First-principles data

formula; symmetry; functional; result
In2B3N4P; #160; PBE+D3(BJ); "unit cell volume (hexagonal axes) 304.9 Å³; number of atoms in the cell 30; volume per atom 10.16 Å³"
BaMn2CmO6; #123; r²SCAN+U; "unit cell volume 117.6 Å³; number of atoms in the cell 10; volume per atom 11.76 Å³"